Task: estimate the r2SCAN+rVV10 result for HfP2Se6 in R3.
Answer: mean on site force constant (Hf) 188 N/m, mean on site force constant (P) 297 N/m and mean on site force constant (Se) 126 N/m

Task: estimate the r²SCAN result for CaBi2PdO6 in R3.
Answer: mean on site force constant (Ca) 174 N/m, mean on site force constant (Bi) 152 N/m, mean on site force constant (Pd) 575 N/m and mean on site force constant (O) 157 N/m

Q: What does r2SCAN+rVV10 give for Ga4InAgTe8 in C2?
A: The mean on site force constant (Ag) is 58 N/m, the mean on site force constant (In) is 111 N/m, the mean on site force constant (Ga) is 123 N/m and the mean on site force constant (Te) is 108 N/m.

Task: estimate the r²SCAN result for Be2ZnTe3 in Cc.
Answer: mean on site force constant (Zn) 94 N/m, mean on site force constant (Be) 97 N/m and mean on site force constant (Te) 136 N/m

Task: estimate the r2SCAN+U result for Co7O12As2 in Imma.
Answer: mean on site force constant (Co) 181 N/m, mean on site force constant (As) 632 N/m and mean on site force constant (O) 228 N/m

Q: What does r2SCAN+rVV10 give for AlNaK2P2 in Ibam?
A: The mean on site force constant (K) is 31 N/m, the mean on site force constant (Na) is 52 N/m, the mean on site force constant (Al) is 144 N/m and the mean on site force constant (P) is 109 N/m.

Task: estimate the r2SCAN+U result for orthorhombic FeLi3F6.
Answer: mean on site force constant (Li) 58 N/m, mean on site force constant (Fe) 356 N/m and mean on site force constant (F) 115 N/m

Q: What does r²SCAN give for Ca2MgC3O9 in P31c?
A: The mean on site force constant (Ca) is 127 N/m, the mean on site force constant (Mg) is 159 N/m, the mean on site force constant (C) is 912 N/m and the mean on site force constant (O) is 400 N/m.

Task: estimate the r²SCAN result for Sr2Li3C6O6N6F in P63/m.
Answer: mean on site force constant (Li) 50 N/m, mean on site force constant (Sr) 98 N/m, mean on site force constant (C) 855 N/m, mean on site force constant (O) 391 N/m, mean on site force constant (N) 590 N/m and mean on site force constant (F) 88 N/m

Q: What does r2SCAN+rVV10 give for AgP15 in P-1?
A: The mean on site force constant (Ag) is 46 N/m and the mean on site force constant (P) is 193 N/m.

Task: estimate the r²SCAN result for LiScSe2 in R-3m.
Answer: mean on site force constant (Li) 17 N/m, mean on site force constant (Sc) 116 N/m and mean on site force constant (Se) 97 N/m

Q: What does r²SCAN give for Nb2Sr2O7 in C2/m?
A: The mean on site force constant (Sr) is 135 N/m, the mean on site force constant (Nb) is 676 N/m and the mean on site force constant (O) is 216 N/m.

Q: What does r²SCAN give for CaMgTe2O6 in C2/c?
A: The mean on site force constant (Ca) is 142 N/m, the mean on site force constant (Mg) is 185 N/m, the mean on site force constant (Te) is 511 N/m and the mean on site force constant (O) is 213 N/m.

Q: What does r²SCAN give for Zn2Rh4TiMg in P4/mmm?
A: The mean on site force constant (Mg) is 134 N/m, the mean on site force constant (Ti) is 127 N/m, the mean on site force constant (Rh) is 161 N/m and the mean on site force constant (Zn) is 133 N/m.

Task: estimate the r2SCAN+rVV10 result for SnGeO3 in R-3.
Answer: mean on site force constant (Sn) 176 N/m, mean on site force constant (Ge) 453 N/m and mean on site force constant (O) 248 N/m

Q: What does r2SCAN+U give for quadruple perovskite Fe4Cu3TmO12 in Im-3?
A: The mean on site force constant (Tm) is 83 N/m, the mean on site force constant (Cu) is 361 N/m, the mean on site force constant (Fe) is 249 N/m and the mean on site force constant (O) is 208 N/m.

Q: What does r²SCAN give for CsAgN2O6 in C2/m?
A: The mean on site force constant (Cs) is 28 N/m, the mean on site force constant (Ag) is 58 N/m, the mean on site force constant (N) is 916 N/m and the mean on site force constant (O) is 367 N/m.

Task: estimate the r2SCAN+U+rVV10 result for CrRhBr6 in C2.
Answer: mean on site force constant (Cr) 187 N/m, mean on site force constant (Rh) 272 N/m and mean on site force constant (Br) 99 N/m

Q: What does r2SCAN+rVV10 give for AlRbSe2 in Fddd?
A: The mean on site force constant (Rb) is 20 N/m, the mean on site force constant (Al) is 186 N/m and the mean on site force constant (Se) is 113 N/m.

Task: estimate the r²SCAN result for SrAl4 in I4/mmm.
Answer: mean on site force constant (Sr) 61 N/m and mean on site force constant (Al) 97 N/m

Task: estimate the r²SCAN result for Al18Mo2Mg3 in Fd-3m.
Answer: mean on site force constant (Mg) 48 N/m, mean on site force constant (Mo) 258 N/m and mean on site force constant (Al) 108 N/m

Task: estimate the r²SCAN result for CoP in Pnma.
Answer: mean on site force constant (Co) 191 N/m and mean on site force constant (P) 208 N/m

Task: estimate the r²SCAN result for RuSrO4 in I41/amd.
Answer: mean on site force constant (Sr) 108 N/m, mean on site force constant (Ru) 690 N/m and mean on site force constant (O) 218 N/m

Task: estimate the r²SCAN result for PbTa4O11 in R32.
Answer: mean on site force constant (Pb) 84 N/m, mean on site force constant (Ta) 471 N/m and mean on site force constant (O) 234 N/m